Simulation summary

KSb$_3$S$_5$ [P2$_1$/c, #14] by r²SCAN+rVV10 → lowest optical phonon frequency at Γ 29 cm⁻¹, highest Γ-point phonon frequency including LO–TO splitting 360 cm⁻¹, Δn(0) 3.97, lowest polar transverse optical phonon frequency ω$_{TO}$ 45 cm⁻¹